DFT results

We ran r2SCAN meta-GGA on the La-Co-Pt compound La8CoPt2 (C2/m) and found that its energy above hull is 50 meV/atom, its cohesive energy is 4.80 eV/atom, its states at Fermi level is 0.87 per eV per atom, its unenhanced Sommerfeld coefficient is 22.7 mJ/(mol K²), its density is 7.34 g/cm³ and its formation energy with spin-orbit coupling is -0.473 eV/atom.
We ran r2SCAN meta-GGA on the Sr-Pt-Ga compound Sr3Pt3Ga2 (Pnma) and found that its energy above hull is 0.0 meV/atom, its cohesive energy is 4.45 eV/atom, its states at Fermi level is 0.27 per eV per atom, its unenhanced Sommerfeld coefficient is 5.12 mJ/(mol K²), its density is 8.56 g/cm³ and its formation energy with spin-orbit coupling is -0.901 eV/atom.
We ran r2SCAN meta-GGA on the Mn-Rh-Pt-Ga compound MnRhPtGa (Pmmm) and found that its energy above hull is 59 meV/atom, its cohesive energy is 4.98 eV/atom, its states at Fermi level is 0.28 per eV per atom, its unenhanced Sommerfeld coefficient is 2.68 mJ/(mol K²), its density is 12.32 g/cm³ and its formation energy with spin-orbit coupling is -0.672 eV/atom.
We ran r2SCAN meta-GGA on La3Pd2Al7 (R-3m) and found that its energy above hull is 0.0 meV/atom, its cohesive energy is 4.48 eV/atom, its states at Fermi level is 0.44 per eV per atom, its unenhanced Sommerfeld coefficient is 12.4 mJ/(mol K²) and its density is 5.53 g/cm³.
We ran r2SCAN meta-GGA on Sc3GaN (Pm-3m) and found that its energy above hull is 0.0 meV/atom, its cohesive energy is 5.23 eV/atom, its states at Fermi level is 0.44 per eV per atom, its unenhanced Sommerfeld coefficient is 5.15 mJ/(mol K²) and its density is 4.35 g/cm³.
When lanthanum zirconium germanide (LaZrGe) (P4/nmm) is calculated with r2SCAN meta-GGA, the energy above hull is 41 meV/atom, the cohesive energy is 5.25 eV/atom, the states at Fermi level is 0.70 per eV per atom, the unenhanced Sommerfeld coefficient is 4.92 mJ/(mol K²) and the density is 6.45 g/cm³.
When Zr8C5 (P4332) is calculated with r2SCAN meta-GGA, the energy above hull is 6 meV/atom, the cohesive energy is 7.28 eV/atom, the states at Fermi level is 0.40 per eV per atom, the unenhanced Sommerfeld coefficient is 12.2 mJ/(mol K²) and the density is 6.24 g/cm³.
We ran r2SCAN meta-GGA on Cu4Ag3Au2 (C2/m) and found that its energy above hull is 73 meV/atom, its cohesive energy is 3.42 eV/atom, its states at Fermi level is 0.27 per eV per atom, its unenhanced Sommerfeld coefficient is 5.76 mJ/(mol K²), its density is 12.12 g/cm³ and its formation energy with spin-orbit coupling is 0.021 eV/atom.